Simulation summary

When CaZnMn3Si5O15 (space group P-1, #2) is calculated with r²SCAN+U, the electron effective mass at 11° from the normal to the ab plane is 0.44 mₑ, the electron effective mass along an axis tilted 23 degrees from [1−10] is 0.46 mₑ and the electron effective mass along an axis tilted 18 degrees from [110] is 0.47 mₑ.

We ran r²SCAN+rVV10 on La3Y3ScSe8 (space group R-3m) and found that its V_zz(Sc) is 0.07 ×10²¹ V/m², its asymmetry parameter of the electric field gradient at Sc is 0.00, its magnitude of C_Q(Sc) is 0.364 MHz and its highest ν_NQR(Sc) is 0.078 MHz.

We ran DFT (r2SCAN) on Mg2RhSb (space group F-43m, #216) and found that its theoretical energy gap is 0.00 eV.

When SmCoGe (space group Pnma, #62) is calculated with DFT (r2SCAN) (remark: 4f moments left out), the logarithmic derivative of the magnetic moment with respect to volume is 2.32 and the incompressibility K is 63.4 GPa.

We ran DFT (r2SCAN) on Sr3CaAl8 (space group P3m1, #156) and found that its average partial charge on strontium by Bader partitioning is 1.21 e, its average partial charge on calcium by Bader partitioning is 1.29 e and its average partial charge on aluminum by Bader partitioning is -0.61 e.

When CoMnAlO4 (space group P4122, #91) is calculated with r²SCAN+U, the magnitude of C_Q(Mn) is 39.0 MHz, the highest ν_NQR(Mn) is 10.5 MHz, the V_zz(Al) is 1.79 ×10²¹ V/m², the asymmetry parameter of the electric field gradient at Al is 0.41, the magnitude of C_Q(Al) is 6.34 MHz and the highest ν_NQR(Al) is 1.84 MHz.

When I4/mmm Ba2ZrO4(110) on Pmc21 AlGaN2(100) [wurtzite (11-20)] is calculated with r²SCAN+rVV10, the ideal work of separation is 1.95 J m-2, the d_min (film–substrate) is 1.77 Å and the interfacial dipole shift is -1.30 eV.

We ran MS0 on indium replacing magnesium (InMg) in MgRh2 (space group Fd-3m, #227) (1 in every 8 substituted) and found that its density of states within about 0.4 eV of the Fermi energy is 0.865 states/eV per atom.

We ran r²SCAN shifted to the HSE06 gap on strontium copper tungstate (Sr2CuWO6) (space group I4/m, #87) and found that its energy at which direct absorption first reaches 1 per micrometre is 3.75 eV, its theoretical optical absorption onset relative to E_g is 0.06 eV, its energy at which direct absorption first reaches 10 per micrometre is 4.33 eV, its direct-transition absorption coefficient α(589 nm) is 0.00 per μm and its theoretical maximum power conversion efficiency of a 0.5 μm thick solar cell from direct absorption is 0.4 %.

When the interface between Na and InAs(110) is calculated with DFT (r2SCAN), the interface energy is -0.962 J m-2.

We ran PBE0 on Cd4SSeTe2 (space group P-42m, #111) ([001], [100] shear strain component = +6.75%) and found that its theoretical direct band gap is 1.727 eV.

We ran r²SCAN + spin-orbit coupling on electron transport in Cd2GeSiAs4 (space group I-4, #82) (remark: The undoped crystal's own electrons and holes change the coefficient by 10 μV/K or more up to 10¹⁸ per cm³ at 900 K, and the second set's often at heavier doping and lower temperature too. Those values hang on the gap, and on giving electrons and holes the same relaxation time. r2SCAN usually makes a gap too narrow. HSE06 gives these bands a gap of 1.01 eV) and found that its maximum PF/τ at 300 K is 3.7 ×10¹⁰ W/(m K² s), its maximum PF/τ at 600 K is 13 ×10¹⁰ W/(m K² s) and its maximum PF/τ at 900 K is 27 ×10¹⁰ W/(m K² s).

We ran DFT (r2SCAN) on CoRh3Al4 (space group P4/mmm, #123) (remark: metallic, and in good metals electrons carry most of the heat) and found that its bulk/shear modulus ratio is 1.73, its longitudinal elastic wave velocity (v_l) is 6.87 km/s, its transverse speed of sound is 3.93 km/s, its mean acoustic wave velocity is 4.36 km/s, its Debye temperature is 556 K and its minimal lattice thermal conductivity (k_min) is 1.5 W/m·K.

When Co8Ga (space group I4/mmm, #139) is calculated with DFT (r2SCAN) (remark: metallic, and in good metals electrons carry most of the heat), the bulk/shear modulus ratio is 2.19, the longitudinal elastic wave velocity (v_l) is 5.94 km/s, the transverse speed of sound is 3.16 km/s, the mean acoustic wave velocity is 3.54 km/s, the Debye temperature is 472 K and the minimal lattice thermal conductivity (k_min) is 1.4 W/m·K.

When SnVO2 (space group R-3m, #166) is calculated with DFT (r2SCAN), the density is 6.19 g/cc, the formation energy ΔE_cp relative to the most competing phases is 133 meV per atom, the atomisation energy per atom is 5.29 eV/atom and the electronic density of states at the Fermi level N(E_F) is 0.19 per eV per atom.

When InSc2CSn (space group P4/mmm) is calculated with vdW-DF (remark: doubtful: it includes the strain energy of another functional's geometry), the formation energy is -0.29 eV/atom.